Simulation summary

ordered YAs0.75Sb0.25 (space group Cmmm)
functional: DFT-r2SCAN
unit cell volume: 415.6 Å³
number of atoms in the cell: 16
volume per atom: 25.98 Å³

TiSbSe4 (space group C2/m)
functional: rVV10
unit cell volume (12 atoms): 302.0 Å³

half-Heusler TiFeSb
functional: DFT-PBEsol
unit cell volume: 202.6 Å³
number of atoms in the cell: 12

Zr3TaC (space group Pm-3m)
functional: PET-MAD-S 1.6 (machine-learned potential)
unit cell volume: 94.30 Å³
number of atoms in the cell: 5
volume per atom: 18.86 Å³

VMo2SiC4 (space group P3m1)
functional: r2SCAN+SOC
unit cell volume (Z = 1): 94.78 Å³

NaBa2Cu3S5 (space group C2/m)
functional: MS2
unit cell volume: 926.2 Å³
number of atoms in the cell: 44

TiMoCo4 (space group F-43m)
functional: DFT-PBE
unit cell volume: 291.2 Å³
number of atoms in the cell: 24

LaHfNO2 (space group Pmma)
functional: DFT-PBEsol
unit cell volume: 139.0 Å³
number of atoms in the cell: 10

LuInSc2Tl4Se8 (space group C2/m)
functional: DFT-PBEsol
unit cell volume (32 atoms): 828.6 Å³

CeO(SeO4) (space group C2/c)
functional: DFT-r2SCAN
unit cell volume (28 atoms): 483.3 Å³
volume per atom: 17.26 Å³

Ti4AlN3 (space group P63/mmc)
functional: DFT-PBEsol
unit cell volume (Z = 2): 177.0 Å³

La3PSeS (space group C2)
functional: DFT-r2SCAN
unit cell volume: 327.6 Å³
number of atoms in the cell: 12
volume per atom: 27.30 Å³

Y2BiThO4 (space group P4/mmm)
functional: DFT-r2SCAN
unit cell volume: 145.8 Å³
number of atoms in the cell: 8

CaMgZnSi2 (space group I-4m2)
functional: DFT (LDA)
unit cell volume: 185.4 Å³
number of formula units Z: 2

Ca4MgIn3 (space group R-3m)
functional: PET-OMat-S (machine-learned potential)
unit cell volume (hexagonal axes, Z = 3): 697.6 Å³
volume per atom: 29.07 Å³

filled skutterudite LaRu4Sb12
functional: vdW-DF3-opt2
unit cell volume (34 atoms): 815.7 Å³